First-principles data

* Sr4Ag (Pm-3m): DFT (PBEsol) mean ρ0 × λ over crystal directions 32.60 10⁻¹⁶ Ω m², VRH Poisson's ratio 0.251, speed of sound (longitudinal, polycrystalline) 3.122 km s⁻¹, shear sound speed (polycrystalline) 1.801 km s⁻¹, θD from the mean sound velocity 165.1 K
* PtAu2In (I-4m2, tetragonal): DFT (PBEsol) mean ρ0 × λ over crystal directions 11.15 10⁻¹⁶ Ω m², resistivity–mean free path product in the basal plane 14.67 10⁻¹⁶ Ω m², product of resistivity and electron mean free path along the c direction 7.539 10⁻¹⁶ Ω m², VRH Poisson's ratio 0.422, speed of sound (longitudinal, polycrystalline) 3.502 km s⁻¹, shear sound speed (polycrystalline) 1.287 km s⁻¹
* CaLaPtCu (P3m1): DFT (PBEsol) mean ρ0 × λ over crystal directions 21.30 10⁻¹⁶ Ω m², resistivity–mean free path product in the basal plane 26.31 10⁻¹⁶ Ω m², product of resistivity and electron mean free path along the c direction 15.43 10⁻¹⁶ Ω m², VRH Poisson's ratio 0.344, speed of sound (longitudinal, polycrystalline) 3.605 km s⁻¹, shear sound speed (polycrystalline) 1.758 km s⁻¹